DFT results

CuNiF6 in P-1, triclinic; r²SCAN (remark: the magnetic order is undecided); magnetization M: 0.12 Bohr magnetons per atom
FeThBr6 in C2/c, monoclinic; r2SCAN+U (remark: the magnetic order is undecided); magnetization M: 0.00 Bohr magnetons per atom
CaP4 in P2_1/c, monoclinic; r²SCAN; magnetization M: 0.00 Bohr magnetons per atom
LaCu2O4 in C2/c; r²SCAN (remark: the magnetic order is undecided); magnetization M: 0.00 Bohr magnetons per atom